Calculations on a magnesium self-interstitial in orthorhombic Pt2PdMgO6 (space group Cmmm) (Δμ from equilibrium with the host's decomposition products) with r²SCAN with HSE06 band edges (remark: further charges may be stable) yield a formation energy with Fermi level in mid gap of 4.37 eV.
With r²SCAN with HSE06 band edges, we obtain for a vacancy on the oxygen sublattice in monoclinic Ti3PbO7 (space group P2_1/m) (site 2e, (x, y, z) = (0.83, 0.25, 0.94), μ limit with the lowest defect E_form) (remark: further charges may be stable) a formation energy with Fermi level in mid gap of 0.01 eV.
With r²SCAN with HSE06 band edges, we obtain for gallium replacing beryllium in α-BeO (growth conditions giving the lowest defect formation energy) a formation energy with Fermi level in mid gap of 2.15 eV.
Calculations on a vacancy on the aluminum sublattice in trigonal AlInAg2O4 (space group P-3m1) (Δμ from equilibrium with the host's decomposition products) with r²SCAN with HSE06 band edges (remark: further charges may be stable) yield a formation energy with Fermi level in mid gap of 3.66 eV.